Simulation summary

Crystal  Symmetry  Method  Result
Hf5Si3  I4/mcm  r²SCAN  ε_2^inter(3 eV) 13; ε_2^inter(5 eV) 12
Sc3Te4  Pbam  r²SCAN+rVV10  ε_2^inter(3 eV) 8.5; ε_2^inter(5 eV) 7.6
Pd3BiP  Pnma  r²SCAN  ε_2^inter(3 eV) 15; ε_2^inter(5 eV) 7.7
Ni5AlP2  Immm  r²SCAN  ε_2^inter(0.5 eV) 73; ε_2^inter(0.75 eV) 45; ε_2^inter(1 eV) 37; ε_2^inter(1.25 eV) 27; ε_2^inter(1.5 eV) 20; ε_2^inter(2 eV) 11
PtAu8  I4/mmm  r²SCAN  ε_2^inter(0.5 eV) 116; ε_2^inter(0.75 eV) 36; ε_2^inter(1 eV) 13; ε_2^inter(1.25 eV) 9.8; ε_2^inter(1.5 eV) 11; ε_2^inter(2 eV) 10
BaPdAlSi2  I-4m2  r²SCAN  ε_2^inter(3 eV) 13; ε_2^inter(5 eV) 8.4
Ca3Ga4Ge2  C2/m  r²SCAN  ε_2^inter(0.5 eV) 12; ε_2^inter(0.75 eV) 11; ε_2^inter(1 eV) 11; ε_2^inter(1.25 eV) 11; ε_2^inter(1.5 eV) 11; ε_2^inter(2 eV) 17
CuSbSe3  Cmc2_1  r²SCAN+rVV10  ε_2^inter(0.5 eV) 44; ε_2^inter(0.75 eV) 28; ε_2^inter(1 eV) 21; ε_2^inter(1.25 eV) 14; ε_2^inter(1.5 eV) 10; ε_2^inter(2 eV) 7.3
SrNi5B2  Immm  r²SCAN  ε_2^inter(0.5 eV) 40; ε_2^inter(0.75 eV) 35; ε_2^inter(1 eV) 35; ε_2^inter(1.25 eV) 36; ε_2^inter(1.5 eV) 34; ε_2^inter(2 eV) 22
Ti2RuPd  P4/mmm  r²SCAN  ε_2^inter(3 eV) 20; ε_2^inter(5 eV) 12
Y6Ge2SbTe3  C2/m  r²SCAN+rVV10  ε_2^inter(0.5 eV) 0.63; ε_2^inter(0.75 eV) 0.28; ε_2^inter(1 eV) 0.89; ε_2^inter(1.25 eV) 5.3; ε_2^inter(1.5 eV) 10; ε_2^inter(2 eV) 11
CaRh4Sb2  P4_2/mnm  r²SCAN  ε_2^inter(0.5 eV) 42; ε_2^inter(0.75 eV) 28; ε_2^inter(1 eV) 35; ε_2^inter(1.25 eV) 35; ε_2^inter(1.5 eV) 30; ε_2^inter(2 eV) 24